Computed values

Q: What does r²SCAN+rVV10 give for LiNbO2 (P63/mmc)?
A: The magnetic moment per formula unit is 0.00 μB.